(010) monoclinic Ag<sub>2</sub>CdSiS<sub>3</sub>Se surface (space group Cm, No. 8), 11.7 Å film by HISS+SOC => surface electron affinity 4.07 eV
monoclinic AuAsTe<sub>4</sub> (space group C2/m, No. 12) by HSE => calculated band gap 0.00 eV
trigonal Tl<sub>2</sub>TiF<sub>6</sub> (space group P-3m1, No. 164) by r²SCAN => field gradient Vzz (Tl) 1.00 ×10²¹ V/m², field gradient's asymmetry (Tl) 0.00, field gradient Vzz (Ti) 1.11 ×10²¹ V/m², field gradient's asymmetry (Ti) 0.00, quadrupole coupling size (Ti) 6.64 MHz, highest NQR line (Ti) 1.42 MHz
monoclinic Na<sub>3</sub>Y<sub>2</sub>PaSe<sub>6</sub> (space group C2/m, No. 12) by r2SCAN+rVV10 => states at the Fermi level 0.41 per eV per atom
La12MgCo6 (space group Im-3) by r²SCAN => field gradient Vzz (La) -8.49 ×10²¹ V/m², field gradient's asymmetry (La) 0.35, quadrupole coupling size (La) 42.3 MHz, highest NQR line (La) 8.94 MHz, field gradient Vzz (Mg) 0.03 ×10²¹ V/m², field gradient Vzz (Co) -3.64 ×10²¹ V/m²
cubic Hf<sub>3</sub>TiO<sub>8</sub> (space group P-43m, No. 215) by r²SCAN (remark: without LO-TO splitting) => top optical phonon 751 cm-1
tetragonal NaGaTe2 (space group #115), +0.5% biaxial strain parallel to (001) by HSE => volume 34.5 Å³/atom
NiAs-type ScTe, Te 3d core electrons, reference: NiTe2, in space group 164 by r²SCAN => binding energy from the Fermi level 573.63 eV, binding energy shift 1.01 eV, initial state part of the shift 0.29 eV, screening part of the shift 0.72 eV